Simulation summary

Crystal, Symmetry, Theory, Volume [Å³/atom]
Hg3PbS2Te2, Amm2, r2SCANh, 30.9